{"compound": "orthorhombic Ga6La5Ca", "space_group": "Cmmm", "method": "DFT-r2SCAN", "interband ε2 (3 eV)": 9.5, "interband ε2 (5 eV)": 5.3}
{"compound": "Pd7SnP2", "space_group": "I4/mmm", "method": "DFT-r2SCAN", "interband ε2 (3 eV)": 10, "interband ε2 (5 eV)": 7.2}
{"compound": "triclinic Ni2Zr4H9", "space_group": "P-1", "method": "DFT-r2SCAN", "interband ε2 (3 eV)": 11, "interband ε2 (5 eV)": 7.6}
{"compound": "Mg4Rh2GeSi", "space_group": "P-6m2", "method": "DFT-r2SCAN", "interband ε2 (0.5 eV)": 4.6, "interband ε2 (0.75 eV)": 22, "interband ε2 (1 eV)": 19, "interband ε2 (1.25 eV)": 17, "interband ε2 (1.5 eV)": 13, "interband ε2 (2 eV)": 15}
{"compound": "orthorhombic Pb3Pt2RhLaCa2", "space_group": "Amm2", "method": "DFT-r2SCAN", "interband ε2 (3 eV)": 14, "interband ε2 (5 eV)": 8.1}
{"compound": "tetragonal GaIn4Zn3Sr2", "space_group": "P-4m2", "method": "DFT-r2SCAN", "interband ε2 (0.5 eV)": 52, "interband ε2 (0.75 eV)": 24, "interband ε2 (1 eV)": 13, "interband ε2 (1.25 eV)": 12, "interband ε2 (1.5 eV)": 23, "interband ε2 (2 eV)": 20}
{"compound": "tetragonal Pt3Ni5", "space_group": "P4/mmm", "method": "DFT-r2SCAN", "interband ε2 (3 eV)": 12, "interband ε2 (5 eV)": 5.5}
{"compound": "orthorhombic ZnPt2RhMg2Y3", "space_group": "Amm2", "method": "DFT-r2SCAN", "interband ε2 (0.5 eV)": 97, "interband ε2 (0.75 eV)": 54, "interband ε2 (1 eV)": 37, "interband ε2 (1.25 eV)": 28, "interband ε2 (1.5 eV)": 21, "interband ε2 (2 eV)": 12}
{"compound": "TiIrZn2", "space_group": "Pmmn", "method": "DFT-r2SCAN", "interband ε2 (0.5 eV)": 11, "interband ε2 (0.75 eV)": 16, "interband ε2 (1 eV)": 25, "interband ε2 (1.25 eV)": 34, "interband ε2 (1.5 eV)": 32, "interband ε2 (2 eV)": 26}
{"compound": "La2Pt2Al", "space_group": "C2/c", "method": "DFT-r2SCAN", "interband ε2 (3 eV)": 9.2, "interband ε2 (5 eV)": 8.8}
{"compound": "Ca3Cu4Zn4", "space_group": "Immm", "method": "DFT-r2SCAN", "interband ε2 (0.5 eV)": 105, "interband ε2 (0.75 eV)": 46, "interband ε2 (1 eV)": 30, "interband ε2 (1.25 eV)": 22, "interband ε2 (1.5 eV)": 16, "interband ε2 (2 eV)": 7.4}
{"compound": "cubic Zn6Hf6O", "space_group": "Fd-3m", "method": "DFT-r2SCAN", "interband ε2 (0.5 eV)": 66, "interband ε2 (0.75 eV)": 38, "interband ε2 (1 eV)": 36, "interband ε2 (1.25 eV)": 32, "interband ε2 (1.5 eV)": 22, "interband ε2 (2 eV)": 22}